Simulation summary

Compound  Symmetry  Functional  Remark  Result
TiHfN2  P-6m2, No. 187  PBEsol  -  unit-cell volume (4 atoms) 41.45 Å³
MgTe  Cmcm, No. 63  HSE06+D3  -  unit cell volume (8 atoms) 270.6 Å³
K2Li3Ba2Al3As6  P-4m2  r2SCAN+rVV10  -  volume of the conventional unit cell (16 atoms) 368.5 Å³
Cu4KAs2  R-3m, No. 166  r2SCAN+rVV10  -  cell volume V (hexagonal axes, 21 atoms) 367.5 Å³
MoSTe  R3m, No. 160  r2SCAN+D3(BJ)  -  volume of the unit cell (hexagonal axes) 189.6 Å³; number of formula units Z 3
AlIr6Zn5  Immm, No. 71  HSE06  -  volume of the unit cell 324.9 Å³; number of formula units Z 2
Co3ZnTe4O12  P-1, No. 2  PBEsol  not the ground state  cell volume V 231.8 Å³; number of atoms in the cell 20
SnZnNa2  P63/mmc, No. 194  r2SCAN+rVV10  -  conventional cell volume 195.8 Å³; number of formula units Z 2; volume per atom 24.48 Å³
PtLa2S  R-3m, No. 166  LDA  -  volume of the conventional unit cell (hexagonal axes) 304.6 Å³; number of atoms in the cell 12; volume per atom 25.38 Å³
FeCuMn4O8  F-43m  MACE-MPA-0 (machine-learned potential)  -  unit-cell volume 634.5 Å³; number of formula units Z 4
IrBi12Y3O24  R-3, No. 148  r2SCAN  -  unit cell volume (hexagonal axes) 2018 Å³; number of atoms in the cell 120
ZnMgTe2  I-42d, No. 122  r2SCAN+rVV10  -  unit cell volume 491.2 Å³; number of formula units Z 4
cubic ZrC  -  MACE-MPA-0 (machine-learned potential)  -  conventional cell volume (Z = 4) 105.8 Å³
MgSe  P42/mnm, No. 136  HSE06  -  unit cell volume 220.3 Å³; number of formula units Z 4; volume per atom 27.53 Å³
Cu2Sc  I4/mmm, No. 139  PBEsol  -  unit cell volume 87.46 Å³; number of formula units Z 2
TaCr2N  Cmmm  r2SCAN  -  volume of the unit cell 92.57 Å³; number of atoms in the cell 8
In2Sc4AsTe  Cmmm, No. 65  SG4  -  unit cell volume 373.6 Å³; number of formula units Z 2; volume per atom 23.35 Å³
Ca2AgAl7  P4mm  SG4  -  volume of the conventional unit cell 202.8 Å³; number of formula units Z 1
VFe2NiP2  Pmc21  PBE  -  unit cell volume 142.2 Å³; number of atoms in the cell 12
NpIn2TlCl6  C2/m, No. 12  r2SCAN+U  -  cell volume (Z = 2) 695.4 Å³
MoSi2-type PdTi2  -  HSE06  -  volume of the conventional unit cell (6 atoms) 95.12 Å³; volume per atom 15.85 Å³
AlB2  P6/mmm, No. 191  LDA  -  volume of the conventional unit cell (Z = 1) 24.87 Å³; volume per atom 8.290 Å³
GaFe2P  P21, No. 4  PBEsol  -  conventional cell volume 91.05 Å³; number of formula units Z 2; volume per atom 11.38 Å³
CuRh2Si  Immm, No. 71  optPBE-vdW  -  unit cell volume (8 atoms) 103.7 Å³
CuPt-ordered In2PAs  -  PBE+D3  -  unit-cell volume (hexagonal axes, 12 atoms) 331.5 Å³
Zn2Mn6CN  P4/mmm, No. 123  MACE-MPA-0 (machine-learned potential)  -  unit cell volume (Z = 1) 114.3 Å³
Ge-III  -  HSE06  -  cell volume 249.1 Å³; number of atoms in the cell 12
Rh3MnTi4  P4/mmm, No. 123  PBEsol  -  conventional cell volume (Z = 1) 111.7 Å³
Bi2PdCs2  Cmcm, No. 63  r2SCAN  -  cell volume V 835.4 Å³; number of formula units Z 4
InNb  I4/mmm, No. 139  r2SCAN  -  unit-cell volume 341.0 Å³; number of formula units Z 8; volume per atom 21.31 Å³
KI2O5F  P21, No. 4  r2SCAN+rVV10  -  cell volume (Z = 2) 324.9 Å³
LaBa3O4  C2/m, No. 12  r2SCAN  -  unit cell volume 323.7 Å³; number of formula units Z 2